DFT results

crystal	space group	system	functional	remark	result
CoPO4	Pna21, #33	-	r²SCAN+U	-	elastic stiffness C44 7.5 GPa; elastic stiffness C55 8.1 GPa; elastic stiffness C66 19.4 GPa
AuGeTe	Pca21, #29	-	DFT (r2SCAN)	-	ρλ product along the least favorable axis 21.7 ×10⁻¹⁶ Ω m²
Pd5Cu	P-62m, #189	-	hybrid DFT (HSE06)	-	atomic volume 14.6 A^3/atom
La2NiMnO6	Fm-3m, #225	-	r²SCAN+U	-	dNN(Mn–O) 1.88 Å; dNN(Ni–O) 1.98 Å; dNN(La–O) 2.73 Å
PrGeO	R-3m	-	hybrid DFT (HSE06)	4f levels left out	theoretical min. direct gap 1.36 eV; theoretical Eg (with SOC) 0.99 eV
Cs3Np2OCl10	C2/m	-	r²SCAN+U	-	theoretical Eg 1.66 eV
RbAlSe2O8	P-3m1, #164	at 4 GPa	B1WC	-	theoretical Eg 4.95 eV
CeHCl2	P63/mmc, #194	-	r²SCAN+rVV10	-	mean Bader charge on cerium atoms 1.97 e; mean Bader charge on hydrogen atoms -0.58 e; mean Bader charge on chlorine atoms -0.70 e
BaRh12P6	R-3m, #166	-	DFT (r2SCAN)	-	unscreened Drude plasma frequency ħω_p 2.46 eV; lowest plasmon energy 22.51 eV; solar absorptance αs (opaque) 49 %; visible transmittance T_vis at a film thickness of 10 nm 26 %; hyperbolic window width 0.00 eV; avg. Im ε_inter for λ from 800 to 2500 nm 31
CsDyMo2O8	P2/c, #13	-	DFT (r2SCAN)	-	αe 7.17; hole Fröhlich coupling constant 7.79; average energy of the polar longitudinal-optic modes 38 meV
Cs2TiF6	P-3m1, #164	-	DFT (r2SCAN)	-	elastic stiffness C11 49.0 GPa; elastic stiffness C12 21.4 GPa; elastic stiffness C13 16.4 GPa; elastic stiffness C33 31.8 GPa; elastic stiffness C44 12.8 GPa; elastic stiffness C14 -4.3 GPa
Au2SnF8	P-1, #2	free holes	HSE06 + spin-orbit coupling	The holes are so heavy that they may hop rather than move in bands, which the calculation assumes	600 K Seebeck coefficient when doped to 1e+18 carriers per cubic centimeter 813 μV K⁻¹; 600 K Seebeck coefficient when doped to 1e+19 carriers per cubic centimeter 614 μV K⁻¹; 600 K Seebeck coefficient when doped to 1e+20 carriers per cubic centimeter 415 μV K⁻¹; 600 K Seebeck coefficient when doped to 1e+21 carriers per cubic centimeter 213 μV K⁻¹
MnRhIr2	P4/mmm, #123	-	DFT (r2SCAN)	-	bulk modulus K 265 GPa
SbAsTe3	Pm, #6	50% unlike-species pairs, Pm ordering	DFT (r2SCAN)	-	energy difference ΔE with respect to the P21/m ordered configuration -2.724 meV/atom
SrLa2Te3	C2/m, #12	spin-orbit: if heavy	Ziman's formula (on r²SCAN's electron-phonon coupling, with PBEsol's spin-orbit correction)	-	d ln ρe-ph/dT at T = 300 K (r2SCAN, SOC-corrected where applicable) 0.342 % per K
Y2Pt3CuGe4	P-4m2, #115	-	DFT (r2SCAN)	-	density of states at the Fermi energy including spin-orbit interaction 0.43 per eV per atom
YInSe2	R3m, #160	-	DFT (r2SCAN)	-	powder d_eff 20.0 pm/V; d_max for E(2ω) ∥ E(ω) 29.0 pm/V; Miller δ 0.042 pm/V
SrTm2O4	Pnma, #62	300 K	DFT (r2SCAN)	-	lattice thermal conductivity along the a axis 4.1 W m⁻¹ K⁻¹; lattice thermal conductivity along [010] 10 W m⁻¹ K⁻¹; c-axis lattice thermal conductivity 3.9 W m⁻¹ K⁻¹
Ti4RhPd	Cmmm, #65	-	DFT (r2SCAN)	-	Ti 3d PDOS at EF (states/eV/Ti atom) 0.62; Rh 4d PDOS at EF (states/eV/Rh atom) 0.37; Pd 4d PDOS at EF (states/eV/Pd atom) 0.35
SrLa2Zn	P4/mmm, #123	-	DFT (r2SCAN)	-	energy above the convex hull 73 meV/atom; cohesive energy Ec 2.89 eV/atom; ρ_calc 4.82 g/cc
Ca3GeSe4	Pmm2	-	r²SCAN+rVV10	-	me* along c 0.23 m_0; electron m* (∥ a) 0.36 m_0; electron effective mass me* along the b direction 5.6 m_0
AuCuAl	Ama2, #40	-	GAM	-	atomic volume 15.0 A^3/atom
MgSnP2	I-42d, #122	bands: hse06, direction: fastest, kelvin: 300, field: 100, length: 50, height: 0.55, mass: 0.115	ensemble Monte Carlo (on r²SCAN's valleys corrected by HSE06, with an input set by hand)	with an input chosen by hand	peak electron drift velocity 2.031 10⁷ cm/s; field required for 90% of maximum electron velocity 15 kV/cm; electric field at peak electron drift velocity 21 kV/cm; relative decrease in electron velocity between the peak-velocity field and twice that field 35 %; drift velocity of electrons in an electric field of 100 kV/cm 0.78 10⁷ cm/s; average electron energy at 100 kV/cm 0.569 eV
CsLiLa2Te4	Cmcm	-	r²SCAN+rVV10	-	formation energy -1.69 eV/atom